DFT results

Cs2RbNbSe4 in #14 by HSEsol → volume of the conventional unit cell (32 atoms) 1191 Å³
Cd2Sn2HgTe5 in #8 by r2SCAN meta-GGA → cell volume (20 atoms) 592.3 Å³